First-principles data

rocksalt CdS in Fm-3m by r2SCAN meta-GGA => Frohlich binding (hole) 54 meV, Frohlich binding (electron) 31 meV